Computed values

IrRuNi4Al6 in I4mm / PET-OMat-S (machine-learned potential) / conventional cell volume: 303.3 Å³ / number of atoms in the cell: 24 / volume per atom: 12.64 Å³